DFT results

Compound & Space group & Method & Result \\
\hline
orthorhombic intermetallic PtAu$_8$In & Cmmm, No. 65 & r²SCAN & unit cell volume (20 atoms) 350.6 Å³ \\
rhombohedral ScBiAlGaO$_6$ & R3, No. 146 & WC & unit cell volume (hexagonal axes, 30 atoms) 328.9 Å³ \\
ε-indium monoselenide & - & MACE-MPA-0+D3(BJ) (machine-learned potential) & unit cell volume (8 atoms) 241.5 Å³; volume per atom 30.19 Å³ \\
orthorhombic Si$_3$GeC$_4$ & Amm2, No. 38 & DFT-LDA & unit cell volume 176.6 Å³; number of formula units Z 2 \\
rhombohedral intermetallic CoNi$_5$Al$_9$ & R3, No. 146 & MEAM (force field) & unit cell volume (hexagonal axes, 45 atoms) 628.5 Å³ \\
trigonal lanthanum ytterbium nitride (LaYb$_2$N$_3$) & P-3m1, No. 164 & r²SCAN & unit cell volume 91.02 Å³; number of atoms in the cell 6 \\
monoclinic sodium tin zirconium sulfide (Na$_2$SnZrS$_4$) & P2/m, No. 10 & HSE & unit cell volume 176.7 Å³; number of atoms in the cell 8 \\
trigonal Zr$_2$SnS$_5$Se & P3m1, No. 156 & HSE06+D3(BJ) & unit cell volume 196.6 Å³; number of formula units Z 1; volume per atom 21.85 Å³ \\
monoclinic EuSO$_3$ & P2$_1$/m, No. 11 & r2SCAN+rVV10 & unit cell volume 136.1 Å³; number of atoms in the cell 10 \\
hexagonal intermetallic Ti$_6$MoGa & P-6m2, No. 187 & r²SCAN & unit cell volume 132.5 Å³; number of atoms in the cell 8 \\
monoclinic silver chromium tin sulfide (Ag$_2$Cr$_2$SnS$_6$) & C2/m, No. 12 & MACE-MPA-0 (machine-learned potential) & unit cell volume 499.1 Å³; number of formula units Z 2 \\
cubic titanium tin telluride (Ti$_4$SnTe$_8$) & F-43m, No. 216 & r2SCAN+rVV10 & unit cell volume 1489 Å³; number of atoms in the cell 52 \\